Simulation summary

Sr<sub>2</sub>C<sub>3</sub> (Fdd2)
functional: r2SCAN
hole eff. mass (c direction): 0.58 m_0
hole effective mass along [100]: 1.8 m_0
hole effective mass along b: 2.1 m_0

Li<sub>5</sub>YS<sub>4</sub>(011) surface (Immm)
functional: r2SCAN
E<sub>vac</sub> − E<sub>VBM</sub>: 4.62 eV

Zn<sub>2</sub>SnGeAs<sub>4</sub> (I-4)
functional: r2SCAN
maximum polar LO phonon wavenumber: 268 cm⁻¹

kotoite (Mg<sub>3</sub>(BO<sub>3</sub>)<sub>2</sub>), C replacing O, site 4g at 0.25 0.68 0
functional: r2SCAN with HSE06 band edges
remark: further charges may be stable
(4+/2+) defect level above the top of the valence band: 2.05 eV
(4+/2+) defect level below the bottom of the conduction band: 5.22 eV
(2+/+) defect level above the top of the valence band: 2.20 eV
(2+/+) defect level below the bottom of the conduction band: 5.07 eV
(+/0) defect level above the top of the valence band: 2.21 eV
(+/0) defect level below the bottom of the conduction band: 5.05 eV